Sn$_2$Sc$_2$Se$_5$ (space group P$\bar{3}$m1) was studied in DFT-LDA, where its softest optical mode frequency at q = 0 (negative if unstable) equals 38.93 cm⁻¹. Within r²SCAN, Rh$_4$O$_3$ (space group P$\bar{4}$m2) is found to have a theoretical density of 9.38 g/cm^3, a ΔE vs. competing phases of 86 meV per atom, a cohesive energy per atom of 4.88 eV per atom and a DOS at E$_F$ of 0.74 per eV per atom. Within r²SCAN, BaCu$_2$Ge$_2$ (space group P4/nmm) is found to have an orbital-resolved DOS at E$_F$ for Ba 5d (eV⁻¹ per Ba atom) of 0.52, an orbital-resolved DOS at E$_F$ for Cu 3d (eV⁻¹ per Cu atom) of 0.17, an orbital-resolved DOS at E$_F$ for Ge 4s (eV⁻¹ per Ge atom) of 0.056 and an orbital-resolved DOS at E$_F$ for Ge 4p (eV⁻¹ per Ge atom) of 0.63. Fr2AmO3 (space group Cmc21) was studied in r²SCAN, where its N$_v$ at 300 K equals 4.6e+20 cm^-3, its ΔE to next VB (same spin) equals 0.06 eV and its energy separation between the spin-up and spin-down valence-band maxima equals 1.22 eV.